DFT results

| Compound | Symmetry | Method | Remark | Result |
|---|---|---|---|---|
| Nb6CdSi | F4132 | r²SCAN | - | conventional cell volume (Z = 8) 1127 Å³ |
| ZrCoGa5 | P4/mmm | r²SCAN | - | conventional cell volume (Z = 1) 110.8 Å³ |
| Ag3NiNbO5 | P1 | r²SCAN+U | - | conventional cell volume (20 atoms) 267.6 Å³ |
| Na5BiO5 | C2/m | PBEsol | - | conventional cell volume 305.5 Å³; number of atoms in the cell 22 |
| Mg2Sc6O | Fm-3m | r²SCAN | - | conventional cell volume (36 atoms) 752.7 Å³ |
| CeZr4N5 | R-3m | PBE | - | conventional cell volume (hexagonal axes) 383.4 Å³; number of formula units Z 3 |
| B1 CsF | - | HSEsol | - | conventional cell volume (Z = 4) 210.1 Å³; volume per atom 26.26 Å³ |
| fluorite-type LaH2 | Fm-3m | r²SCAN | - | conventional cell volume 181.9 Å³; number of atoms in the cell 12; volume per atom 15.16 Å³ |
| Nb5S2 | I4/mmm | r²SCAN+D3(BJ) | - | conventional cell volume 237.0 Å³; number of atoms in the cell 14 |
| Ni4GeSi | Pmmn | PBE | - | conventional cell volume (12 atoms) 137.9 Å³; volume per atom 11.49 Å³ |
| Ga7P2As5 | R3m | GFN1-xTB (tight binding) | - | conventional cell volume (hexagonal axes, Z = 3) 988.4 Å³; volume per atom 23.53 Å³ |
| CsAu2As | Fd-3m | r²SCAN | - | conventional cell volume 1355 Å³; number of atoms in the cell 32; volume per atom 42.35 Å³ |
| Mg2Pb | Fm-3m | PBEsol | - | conventional cell volume 319.6 Å³; number of atoms in the cell 12 |
| HfPt8 | I4/mmm | BEEF-vdW | - | conventional cell volume (18 atoms) 292.2 Å³ |
| Ba2AgScO4 | P4/mmm | r²SCAN | - | conventional cell volume 142.8 Å³; number of atoms in the cell 8; volume per atom 17.85 Å³ |
| face-centered cubic Ar | - | r²SCAN+D3(BJ) | - | conventional cell volume 148.5 Å³; number of atoms in the cell 4; volume per atom 37.14 Å³ |
| Ba2La2HgZnTl2 | P-4m2 | r²SCAN | - | conventional cell volume 265.4 Å³; number of formula units Z 1 |
| YSc4InN6 | P3m1 | PBEsol | - | conventional cell volume 142.7 Å³; number of formula units Z 1 |
| WAs2 | I4/mcm | PBEsol | - | conventional cell volume 198.4 Å³; number of formula units Z 4 |
| CsPbFe2Br8 | Cm | r²SCAN+U+rVV10 | - | conventional cell volume 865.7 Å³; number of atoms in the cell 24 |
| Ti5MoAu2 | P-4m2 | r²SCAN+D3(BJ)-ATM | - | conventional cell volume (8 atoms) 128.8 Å³; volume per atom 16.10 Å³ |
| Ag3InGa2Te6 | C2 | SevenNet-0 (machine-learned potential) | - | conventional cell volume (24 atoms) 788.8 Å³ |
| TaGe2 | P6_222 | r²SCAN | - | conventional cell volume 144.3 Å³; number of formula units Z 3 |
| Cd2GaPN4 | I-4 | HSE06 | - | conventional cell volume 195.0 Å³; number of formula units Z 2 |
| SnGeSb2Se5 | Cm | MACE-MPA-0 (machine-learned potential) | - | conventional cell volume (18 atoms) 520.9 Å³ |
| VGaO2 | R-3m | HSE06 | doubtful: the cells may be in different spin or electronic states, so their differences needn't come from the stated change | conventional cell volume (hexagonal axes, Z = 3) 128.1 Å³; volume per atom 10.68 Å³ |
| Pb3Ti2SiO9 | P4/mmm | revPBE | - | conventional cell volume (15 atoms) 181.5 Å³ |
| ZnV4GaC2 | P-6m2 | PET-OMAD-S (machine-learned potential) | - | conventional cell volume 92.29 Å³; number of formula units Z 1 |
| Na3Ca2PuO6 | C2/m | r²SCAN | - | conventional cell volume 328.1 Å³; number of formula units Z 2 |
| La2SbO5 | P-1 | r²SCAN+rVV10 | - | conventional cell volume (Z = 4) 498.2 Å³ |
| LaBiO4 | C2/c | MACE-MPA-0 (machine-learned potential) | - | conventional cell volume 366.2 Å³; number of formula units Z 4; volume per atom 15.26 Å³ |
| Ru4CuAl5 | P4/mmm | r²SCAN | - | conventional cell volume (Z = 1) 132.3 Å³ |